{"formula": "tetragonal La-Y-Mg compound La₂YMg", "sg": "I4/mmm, no. 139", "xc": "r²SCAN", "atomic volume [Å3/atom]": 33.8}
{"formula": "YSc2HfN4", "sg": "P2/m", "xc": "r²SCAN", "atomic volume [Å3/atom]": 12.2}
{"formula": "rhombohedral Mg-Zn-Ga compound MgZn₇Ga₁₂", "sg": "R3̄, no. 148", "xc": "r²SCAN", "atomic volume [Å3/atom]": 17.4}
{"formula": "orthorhombic XeBr₂", "sg": "Imma, no. 74", "xc": "r2SCAN+rVV10", "atomic volume [Å3/atom]": 42.5}